Task: estimate the DFT (PBEsol) result for orthorhombic CuGaV4 (Cmmm).
Answer: volume of the conventional unit cell (12 atoms) 156.9 Å³ and volume per atom 13.08 Å³

Q: What does DFT (PBEsol) give for orthorhombic GeSi (Pmma)?
A: The volume of the conventional unit cell is 85.77 Å³ and the number of atoms in the cell is 4.

Task: estimate the WC result for tetragonal Ge3PtSr (I4mm).
Answer: volume of the conventional unit cell 203.9 Å³ and number of formula units Z 2

Task: estimate the DFT (PBEsol) result for cubic InIr4Se8 (F-43m).
Answer: volume of the conventional unit cell (Z = 4) 1186 Å³

Task: estimate the optPBE-vdW result for rhombohedral CrCu2I6 (R3).
Answer: volume of the conventional unit cell (hexagonal axes, 27 atoms) 916.2 Å³ and volume per atom 33.93 Å³

Task: estimate the DFT (r2SCAN) result for rhombohedral Cl6GeLi2Pb (R3).
Answer: volume of the conventional unit cell (hexagonal axes, Z = 3) 738.4 Å³

Task: estimate the PET-OMAD-S (machine-learned potential) result for tetragonal GeHf2 (I4/mcm).
Answer: volume of the conventional unit cell 226.1 Å³, number of atoms in the cell 12 and volume per atom 18.84 Å³

Q: What does DFT (r2SCAN) give for Mn2IrP2 (P42/nmc)?
A: The volume of the conventional unit cell is 148.6 Å³ and the number of atoms in the cell is 10.

Q: What does PBE+U give for CuNiF3 (R-3c)?
A: The volume of the conventional unit cell (hexagonal axes) is 350.4 Å³ and the number of formula units Z is 6.

Q: What does HSE12s give for FeRuPt4Ni4 (P4mm) (remark: doubtful)?
A: The volume of the conventional unit cell is 138.0 Å³ and the number of formula units Z is 1.

Task: estimate the r2SCANh result for orthorhombic LaO6SbZr (Pna2_1).
Answer: volume of the conventional unit cell 483.1 Å³, number of formula units Z 4 and volume per atom 13.42 Å³

Q: What does DFT (r2SCAN) give for orthorhombic AgBa3Cd2In (Cmcm)?
A: The volume of the conventional unit cell is 985.6 Å³ and the number of formula units Z is 4.